Calculated properties

BiPdSe [P213]
functional: PBEsol + SOC
r.m.s. band velocity at the Fermi level: 0.39 ×10⁶ m/s
Allen–Dynes logarithmically averaged phonon energy: 11 meV
ħω̄_2: 14 meV
λ⟨ω²⟩: 79 meV²
phonon energy at 50% of the integrated e-ph coupling strength λ: 13 meV
energy of the highest-frequency phonon mode: 22 meV

rhombohedral Au5 Sn1 [R32]
functional: r²SCAN
r.m.s. band velocity at the Fermi level: 1.07 ×10⁶ m/s
Allen–Dynes logarithmically averaged phonon energy: 5.8 meV
ħω̄_2: 7.7 meV
λ⟨ω²⟩: 34 meV²
phonon energy at 50% of the integrated e-ph coupling strength λ: 5.7 meV
energy of the highest-frequency phonon mode: 16 meV

tetradymite-type Hf2PTe2 [R-3m]
functional: PBEsol + SOC
r.m.s. band velocity at the Fermi level: 0.60 ×10⁶ m/s
Allen–Dynes logarithmically averaged phonon energy: 13 meV
ħω̄_2: 20 meV
λ⟨ω²⟩: 140 meV²
phonon energy at 50% of the integrated e-ph coupling strength λ: 11 meV
energy of the highest-frequency phonon mode: 45 meV

SrRh6As4 [P-6m2]
functional: r²SCAN
r.m.s. band velocity at the Fermi level: 0.36 ×10⁶ m/s
Allen–Dynes logarithmically averaged phonon energy: 15 meV
ħω̄_2: 18 meV
λ⟨ω²⟩: 140 meV²
phonon energy at 50% of the integrated e-ph coupling strength λ: 16 meV
energy of the highest-frequency phonon mode: 32 meV

Heusler ScNi<sub>2</sub>Sn
functional: PBEsol + SOC
r.m.s. band velocity at the Fermi level: 0.37 ×10⁶ m/s
Allen–Dynes logarithmically averaged phonon energy: 12 meV
ħω̄_2: 14 meV
λ⟨ω²⟩: 96 meV²
phonon energy at 50% of the integrated e-ph coupling strength λ: 11 meV
energy of the highest-frequency phonon mode: 32 meV

orthorhombic Al1 Hf3 N1 [Cmcm]
functional: r²SCAN
r.m.s. band velocity at the Fermi level: 0.46 ×10⁶ m/s
Allen–Dynes logarithmically averaged phonon energy: 18 meV
ħω̄_2: 27 meV
λ⟨ω²⟩: 290 meV²
phonon energy at 50% of the integrated e-ph coupling strength λ: 15 meV
energy of the highest-frequency phonon mode: 66 meV

hexagonal Ge2 Ir1 Sc3 Zn3 [P-62m]
functional: PBEsol + SOC
r.m.s. band velocity at the Fermi level: 0.34 ×10⁶ m/s
Allen–Dynes logarithmically averaged phonon energy: 14 meV
ħω̄_2: 18 meV
λ⟨ω²⟩: 130 meV²
phonon energy at 50% of the integrated e-ph coupling strength λ: 17 meV
energy of the highest-frequency phonon mode: 32 meV

tetragonal Ba2 O4 Ta1 [I4/mmm]
functional: r²SCAN
r.m.s. band velocity at the Fermi level: 0.50 ×10⁶ m/s
Allen–Dynes logarithmically averaged phonon energy: 24 meV
ħω̄_2: 36 meV
λ⟨ω²⟩: 470 meV²
phonon energy at 50% of the integrated e-ph coupling strength λ: 28 meV
energy of the highest-frequency phonon mode: 83 meV